DFT results

Task: estimate the r²SCAN result for HfZr3N2 in P-3m1.
Answer: ρ 8.24 g cm⁻³, energy relative to competing phases 29 meV atom⁻¹, cohesive energy of the solid 6.85 eV/atom and Fermi-level density of states 0.68 per eV per atom

Q: What does r²SCAN+rVV10 shifted to the HSE06 gap give for C14H16CdN2O6 in P21/c?
A: The refractive index n (λ → ∞) is 1.70, the high-frequency dielectric constant is 2.89, the n(589 nm) is 1.73, the birefringence in the long-wavelength limit is 0.177, the birefringence at a wavelength of 589 nm is 0.198 and the V-number is 32.

Task: estimate the r²SCAN+D3(BJ) result for Ti2SSe3 in Pm.
Answer: lowest Γ-point phonon frequency excluding acoustic modes (imaginary reported as negative) -44.58 cm-1

Task: estimate the r²SCAN with HSE06 band edges result for a Sr-site vacancy (V_Sr) in Sr2NF (strontium nitride fluoride) in Fd-3m (growth conditions most conducive to defect formation).
Answer: formation energy with the Fermi level at midgap 3.20 eV

Task: estimate the r²SCAN result for F6 Mg1 Te1 in R-3.
Answer: main component Vzz of the EFG tensor at F 10.6 ×10²¹ V/m² and asymmetry parameter of the electric field gradient at F 0.15

Q: What does r²SCAN give for Ag2 Al1 Sr2 in C2/m?
A: The Fermi-level DOS projected onto Sr 4d orbitals (per eV per Sr atom) is 0.65, the Fermi-level DOS projected onto Ag 4d orbitals (per eV per Ag atom) is 0.044 and the Fermi-level DOS projected onto Al 3p orbitals (per eV per Al atom) is 0.87.

Task: estimate the r²SCAN+rVV10 result for Cs1 Cu1 S2 Se1 Zr1 in Cmcm.
Answer: Cu–S nearest-neighbor distance 2.27 Å, Cu–Se nearest-neighbor distance 2.44 Å, Zr–S nearest-neighbor distance 2.60 Å and Cs–Se nearest-neighbor distance 3.50 Å

Q: What does r²SCAN give for Ga1 In3 P3 Sb1 in R3m?
A: The lowest Γ-point phonon frequency excluding acoustic modes (imaginary reported as negative) is 40.22 cm-1.

Task: estimate the vdW-DF-cx result for Br4 Cs2 I2 Sr1 Zn1 in I4/mmm.
Answer: cell volume per atom 37 A^3/atom

Task: estimate the r²SCAN+U result for Co1 Ge1 O4 Zn1 in P4122.
Answer: 4p orbital population per Ge atom (occupied states) 0.9, normalized first moment of the occupied Ge 4p projected density of states about the VBM -5.60 eV, 2p orbital population per O atom (occupied states) 5.2 and normalized first moment of the occupied O 2p projected density of states about the VBM -3.71 eV

Q: What does r²SCAN+rVV10 give for the W(110)–BaO(001) (rock salt type) interface (remark: this method failed a lab check: a work of adhesion's change between two substrates)?
A: The interfacial work of separation is 1.40 J/m², the work of adhesion Wad (at most 2γ_metal) is 1.40 J/m² and the θc is 130 degrees.

Q: What does r²SCAN give for ordered Ba0.5Ca0.5S in R-3m?
A: The lowest Γ-point phonon frequency excluding acoustic modes (imaginary reported as negative) is 106.6 cm-1.